Simulation summary

Ti2Al3 in P4/m; PBEsol; volume of the conventional unit cell 156.9 Å³; number of formula units Z 2
CdGa2HfO6 in P-3m1; SevenNet-l3i5+D3(BJ) (machine-learned potential); unit-cell volume 119.3 Å³; number of atoms in the cell 10
Pd9AlSn2 in P-3m1; HSE06; unit cell volume (Z = 1) 186.1 Å³
SiCO4 in P21; r²SCAN; unit cell volume (Z = 2) 127.2 Å³
Cr4PtPd2Ni3 in P4mm; PBEsol (remark: not the ground state); unit cell volume (10 atoms) 120.5 Å³
Y3TaO7 in Cmcm; PBE; unit cell volume 586.5 Å³; number of formula units Z 4
MgZnTe2 in P3m1; SevenNet-0 (machine-learned potential); cell volume V 128.0 Å³; number of formula units Z 1; volume per atom 31.99 Å³
gallium dibromide (GaBr2) in Cm; BEEF-vdW; unit cell volume 460.3 Å³; number of atoms in the cell 12
Ge9Si2C in P3m1; GFN1-xTB (tight binding); cell volume 264.5 Å³; number of formula units Z 1
GaAl2B5N8 in Pm; PET-OMAD-S (machine-learned potential); unit cell volume 122.9 Å³; number of formula units Z 1
barium monoferrite (BaFe2O4) in Ima2; r2SCAN+U; unit cell volume 439.6 Å³; number of atoms in the cell 28; volume per atom 15.70 Å³
GdTeF in P4/nmm; PBEsol; unit cell volume 122.7 Å³; number of atoms in the cell 6; volume per atom 20.46 Å³